Computed values

Task: estimate the r2SCAN+U result for CaLaMnNbO6 (Pc, monoclinic).
Answer: B/G 2.29, P-wave velocity VP 6.58 km/s, transverse sound velocity 3.46 km/s, mean acoustic wave velocity 3.86 km/s, Debye temperature TD 492 K and κL,min 1.4 W/m·K

Q: What does HSE give for Cu2ZrSe2S (C2/m)?
A: The high-frequency dielectric constant ε∞ is 8.29, the refractive index (RI) is 2.88, the n_max − n_min is 0.332, the reflectivity below the band gap is 0.235 and the optical polarizability is 20.8 Å³ per formula unit.

Q: What does r2SCAN+rVV10 give for LiSrPuTe3 (P21/m, monoclinic)?
A: The E_above_hull is 41 meV atom⁻¹, the cohesive energy Ec is 3.99 eV/atom, the calculated density is 6.12 g/cm^3 and the heat of formation with spin-orbit effects included is -1.502 eV/atom.

Task: estimate the HSE result for Cs2Co3RhF12 (C2/m).
Answer: calculated VBM–CBM gap 0.6 eV

Task: estimate the DFT-LDA result for an Au_Co center in HfFeCo4 (F-43m, cubic) (1 out of 16).
Answer: density of states N(E) averaged over approximately EF ± 0.4 eV 1.344 states/eV per atom, degree of spin polarisation around EF -58.59 %, total magnetic moment per cell 27.61 μB and maximum site-projected spin moment 2.681 μB

Task: estimate the r²SCAN result for ordered Hf0.75Zr0.25 (P63/mmc, hexagonal).
Answer: average volume of hafnium atoms by Bader partitioning 23.6 Å³ and average volume of zirconium atoms by Bader partitioning 19.8 Å³

Task: estimate the r²SCAN result for CaNbSi2O7 (C2, monoclinic).
Answer: effective valence band density of states (300 K) 1.2e+21 cm^-3

Q: What does r²SCAN give for SrMgPd2(10-10) (R-3m, rhombohedral) (t_film = 7.8 Å) (remark: doubtful)?
A: The density of states N(E) averaged over approximately EF ± 0.2 eV is 0.511 states/eV per atom.

Q: What does r²SCAN give for RhPtCuGa (F-43m, cubic)?
A: The unscreened intraband plasma energy is 5.34 eV, the lowest plasmon excitation energy is 18.67 eV, the solar-weighted absorptance of an optically thick sample is 42 %, the T_vis of a 10 nm film is 24 % and the mean ε2 over 800–2500 nm (interband only, no Drude term) is 23.

Q: What does r2SCAN+U give for CuMgF4 (I4/mcm, tetragonal)?
A: The magnetic moment per atom is 0.0 μ_B/atom.

Task: estimate the r2SCAN+U result for Cu2AsO4 (P-1, triclinic).
Answer: E_above_hull 27 meV atom⁻¹ and calculated density 5.00 g/cm^3

Task: estimate the r2SCAN with HSE06 band edges result for a Pr_Sr center in Ruddlesden-Popper strontium orthotitanate (optimal growth conditions for forming the defect) (remark: Its formation energy is below zero at every Fermi level, so either the crystal takes up this defect in bulk, or a competing phase that would limit it isn't listed).
Answer: midgap formation energy -2.30 eV

Task: estimate the r²SCAN result for RbVO2(SO4)·3H2O (P21, monoclinic).
Answer: wavenumber ν̃ of the most intense IR line 3087 cm-1, highest infrared intensity among the vibrational modes 1709 km/mol, total IR intensity 16427 km/mol and wavenumber of the highest-lying longitudinal polar phonon 3704 cm-1

Q: What does r²SCAN give for Mg2MnTi3S8 (R-3m, rhombohedral)?
A: The quadrupole asymmetry parameter for titanium is 0.78, the absolute value of eQV_zz/h at the titanium nucleus is 10.6 MHz and the highest ν_NQR(Ti) is 2.13 MHz.

Task: estimate the r²SCAN result for Au(AsF6)F (Imma, orthorhombic).
Answer: average volume of gold atoms by Bader partitioning 18.5 Å³, average volume of arsenic atoms by Bader partitioning 5.1 Å³ and average volume of fluorine atoms by Bader partitioning 14.8 Å³

Task: estimate the r2SCAN+U result for KTlMnF6 (P-31c, trigonal).
Answer: effective valence band density of states (300 K) 2.3e+21 cm^-3, spacing between the uppermost valence band and the next one of like spin 0.00 eV and energy separation between the spin-up and spin-down valence-band maxima 2.70 eV

Q: What does PBEsol+SOC give for RbCuCoTe2 (I-4m2, tetragonal)?
A: The density of states N(E) averaged over approximately EF ± 0.2 eV is 0.990 states/eV per atom, the maximum site-projected spin moment is 1.835 μB and the maximum absolute local orbital moment is 0.302 μB.

Task: estimate the r2SCAN + spin-orbit coupling result for electrons in Zn(NO3)2·2H2O (P21/c) (remark: The electrons are so heavy that they may hop rather than move in bands, which the calculation assumes).
Answer: highest power factor normalised by the relaxation time at 300 K 12 ×10¹⁰ W/(m K² s), highest power factor normalised by the relaxation time at 600 K 14 ×10¹⁰ W/(m K² s) and highest power factor normalised by the relaxation time at 900 K 12 ×10¹⁰ W/(m K² s)

Task: estimate the r²SCAN result for BaSr2BiO6 (P21/c, monoclinic).
Answer: N(EF) including spin-orbit coupling 0.29 per eV per atom

Q: What does r²SCAN give for Ba2Sn2Ge (C2/m, monoclinic)?
A: The R(450 nm) is 50 %, the R(550 nm) is 46 %, the R(633 nm) is 47 % and the R(650 nm) is 47 %.

Task: estimate the r²SCAN result for HfCrAs2 (P-3m1, trigonal).
Answer: number of electrons in occupied 5d states per Hf atom 3.0, number of electrons in occupied 3d states per Cr atom 4.9, centre of gravity of the occupied Cr 3d states with respect to the Fermi energy -2.37 eV, number of electrons in occupied 4s states per As atom 1.5, centre of gravity of the occupied As 4s states with respect to the Fermi energy -11.46 eV and number of electrons in occupied 4p states per As atom 3.8

Q: What does r2SCAN + spin-orbit coupling give for BiAuO2 (R-3m, rhombohedral)?
A: The spin-splitting energy ΔE (VB) is 0.00 meV, the k-linear spin-splitting coefficient of the valence band is 0.00 eV Å, the CB spin splitting is 0.00 meV and the conduction band spin splitting parameter αc is 0.00 eV Å.

Q: What does r²SCAN give for AcAg2F6 (C2/m, monoclinic)?
A: The ωp is 1.10 eV, the root-mean-square Fermi velocity is 1.48 ×10⁵ m/s, the ρ·λ is 64.1 ×10⁻¹⁶ Ω m², the ħω_p,min is 0.79 eV, the ωp,max is 1.45 eV and the ρλ along the most favorable axis is 39.2 ×10⁻¹⁶ Ω m².

Q: What does r2SCAN+rVV10 give for CsSnAs (C2/m, monoclinic)?
A: The minimum tin–arsenic bond distance d_min is 2.68 angstrom and the minimum cesium–arsenic bond distance d_min is 3.70 angstrom.